Calculated properties

With PBEsol on HSE06 bands, we obtain for free carriers (electrons) in wurtzite boron phosphide [P63mc, no. 186] a density of states mass of all valleys at 300 K of 0.54 m_e, an effective density of states at 300 K of 1.0 ×10¹⁹ per cm³, a modelled Seebeck coefficient at 1e18 per cm3 at 300 K of -360 μV/K, a modelled highest power factor at 300 K of 140 μW/(cm K²), an electronic permittivity of 8.30 and a static permittivity of 8.4.